DFT-PBE predicts that Ba2CsIO6 [P4/nmm] has a volume of the conventional unit cell of 359.6 Å³ and a number of formula units Z of 2.
SevenNet-0 (machine-learned potential) predicts that ZnMg5O6 [P-4m2] has a unit cell volume of 180.1 Å³ and a number of atoms in the cell of 12.
DFT (LDA) predicts that hexagonal GaP has a unit cell volume (Z = 2) of 78.53 Å³.
DFT-r2SCAN predicts that Zn4O3Se [I-42m] has a volume of the conventional unit cell (16 atoms) of 223.7 Å³.
r2SCAN+rVV10 predicts that AuTeBr7 [P-1] has a cell volume V of 608.4 Å³, a number of formula units Z of 2 and a volume per atom of 33.80 Å³.
PET-MAD-S 1.6+D3(BJ) (machine-learned potential) gives ZrGeTe4 [Cmc21] a volume of the conventional unit cell of 709.0 Å³ and a number of formula units Z of 4.
HSE06+D3 gives LuW7S16 [R3m] a volume of the conventional unit cell (hexagonal axes) of 1248 Å³ and a number of atoms in the cell of 72.
DFT (LDA) predicts that Sn2Zn2As3Sb [C2] has a cell volume V of 420.4 Å³ and a number of atoms in the cell of 16.
DFT-HSE06 gives In2Ag2MgSr [P-3m1] a volume of the conventional unit cell (6 atoms) of 151.5 Å³ and a volume per atom of 25.25 Å³.
r2SCAN+D3(BJ)-ATM gives Li3NbO4 [Pmn21] a unit cell volume (16 atoms) of 175.3 Å³ and a volume per atom of 10.96 Å³.
DFT-PBEsol predicts that KN3 [R-3m] has a unit cell volume (hexagonal axes, 12 atoms) of 241.8 Å³ and a volume per atom of 20.15 Å³.
r2SCAN+rVV10 predicts that TiAl2AuS5 [Pc] has a cell volume (72 atoms) of 1380 Å³.
rVV10 gives Ge2Ga2Te5 [P-3m1] a cell volume V (Z = 1) of 257.0 Å³.
DFT-r2SCAN predicts that Rh4Sc5Ge10 [P4/mbm] has a volume of the conventional unit cell (Z = 2) of 668.4 Å³.
DFT-HSE06 predicts that Lu2Be2O5 [C2/c] has a unit cell volume (36 atoms) of 357.5 Å³.
DFT-HSE06 gives GaIn4P4Sb [Imm2] a unit cell volume of 524.5 Å³, a number of formula units Z of 2 and a volume per atom of 26.22 Å³.
PBE+D3(BJ) gives GeO2 [P43212] a unit cell volume (Z = 4) of 175.1 Å³.
DFT-r2SCAN gives YBC [P-6m2] a cell volume (3 atoms) of 31.93 Å³ and a volume per atom of 10.64 Å³.
DFT-PBEsol gives SrFI [P4/nmm] a cell volume V (Z = 2) of 157.1 Å³.
DFT-r2SCAN gives β-ZrSi a conventional cell volume (Z = 4) of 140.9 Å³.
DFT-r2SCAN predicts that Sc8TeSe3 [Amm2] has a unit-cell volume of 486.3 Å³ and a number of atoms in the cell of 24.
DFT-HSE06 predicts that YGaPbSi [P4/mmm] has a cell volume (Z = 2) of 176.4 Å³.
r2SCAN+rVV10 predicts that ZnRbPS4 [I-4] has a volume of the unit cell (14 atoms) of 355.5 Å³ and a volume per atom of 25.39 Å³.
DFT-r2SCAN gives Li2PdSi3 [P63/mmc] a volume of the conventional unit cell (Z = 2) of 173.9 Å³.
DFT-r2SCAN predicts that Ga2InSb3 [Cmc21] has a unit-cell volume (Z = 4) of 740.2 Å³.
DFT (LDA) gives Ge3S2Se4 [P-3m1] a volume of the conventional unit cell (9 atoms) of 185.5 Å³.
PET-OMat-S+D3(BJ) (machine-learned potential) predicts that Si6GeSn5 [P3m1] has a volume of the unit cell (Z = 1) of 314.6 Å³ and a volume per atom of 26.22 Å³.
DFT-PBEsol predicts that GaC2N [Pmm2] has a unit cell volume (Z = 1) of 33.23 Å³ and a volume per atom of 8.307 Å³.
DFT-r2SCAN gives Ta5Nb3 [P4/mmm] a cell volume of 144.2 Å³, a number of formula units Z of 1 and a volume per atom of 18.02 Å³.
DFT-r2SCAN predicts that TaScSr2O6 [C2/m] has a unit cell volume (20 atoms) of 262.0 Å³.
DFT-PBE predicts that double perovskite BiYBa2O6 has a unit-cell volume of 652.1 Å³, a number of atoms in the cell of 40 and a volume per atom of 16.30 Å³.
MACE-MPA-0 (machine-learned potential) gives AlGaSc2O6 [P-6m2] a cell volume of 109.9 Å³ and a number of formula units Z of 1.